Simulation summary

| compound | space group | method | phonon-limited resistivity at 300 K along the best direction in r2SCAN [μΩ cm] | ratio of the highest to the lowest resistivity by direction in r2SCAN | phonon-limited resistivity at 77 K by Ziman's formula in r2SCAN [μΩ cm] | rise of the phonon-limited resistivity with temperature at 300 K in r2SCAN [% per K] | Drude lifetime of the electrons at 300 K [fs] | plasma energy in r2SCAN [eV] |
|---|---|---|---|---|---|---|---|---|
| TiV2C3 | P-3m1 | DFT-r2SCAN | 47.52 | 1.10 | 4.21 | 0.431 | 5.54 | 4.25 |